Computed values

compound; symmetry; theory; result
LaPd5; P6/mmm; DFT (r2SCAN); volume of the conventional unit cell (Z = 1) 110.6 Å³
hexagonal Fe6SnSb; P-6m2; DFT (r2SCAN); "volume of the unit cell 113.8 Å³; number of atoms in the cell 8"
baryte (barium sulfate); -; RPBE; unit-cell volume (Z = 4) 385.0 Å³
rhombohedral LiMnVO5; R32; r2SCAN+U; "cell volume (hexagonal axes) 595.2 Å³; number of formula units Z 6"
cubic InBSeF4; F-43m; DFT (r2SCAN); "cell volume 377.1 Å³; number of atoms in the cell 28; volume per atom 13.47 Å³"
rhombohedral BeZnTe2; R3m; TM; unit cell volume (hexagonal axes, 12 atoms) 298.4 Å³
BaSrHfZrO6; Pmmm; vdW-DF2; "cell volume V 153.9 Å³; number of formula units Z 1"
trigonal HfSeTe; P3m1; r2SCAN+D3(BJ)-ATM; conventional cell volume (Z = 1) 84.96 Å³